Calculations on tetragonal Ca<sub>2</sub>Pt<sub>3</sub>AuGa<sub>4</sub> in P-4m2 with r2SCAN yield a theoretical E<sub>g</sub> of 0.00 eV.